Simulation summary

- ZrPtSi in F-43m, cubic: PET-MAD-S 1.6 (machine-learned potential) volume of the conventional unit cell 227.8 Å³, number of atoms in the cell 12, volume per atom 18.99 Å³